Simulation summary

At the DFT (r2SCAN) level, FrTaF6 (R-3) shows a m_n* parallel to the (001) plane of 26 mₑ and an electron effective mass along [001] of 28 mₑ.
According to hybrid DFT (HSE06), Li2HgGeF8 (No. 12) has a calculated E_g of 4.93 eV.
At the r2SCAN with HSE06 band edges level, a Na interstitial (Na_i) in double perovskite NaCa2IO6 (chemical potential limit: equilibrium with host decomposition phases) (remark: further charges may be stable) shows an energy of formation for net charge +1 with the electron chemical potential at the VBM of -0.59 eV.
According to DFT (r2SCAN), SrCa4Zn intermetallic (No. 123) (remark: metallic, and in good metals electrons carry most of the heat) has a Pugh's ductility index (B/G) of 1.73, a longitudinal wave velocity of 3.92 km/s, a v_t of 2.24 km/s, an average sound velocity of 2.49 km/s, a Debye temperature (Θ_D) of 219 K and a κ_min of 0.41 W m-1 K-1.